First-principles data

| Compound | Symmetry | Case | Method | Result |
|---|---|---|---|---|
| NaICl₄ | No. 140 | - | r2SCAN meta-GGA | density 2.89 g/cm³; energy above competing phases -2 meV/atom; cohesive energy 2.15 eV/atom |
| Fe₂YB₂ | No. 139 | spin-unpolarized | r2SCAN meta-GGA | density 6.05 g/cm³; cohesive energy 5.43 eV/atom; states at Fermi level 1.22 per eV per atom |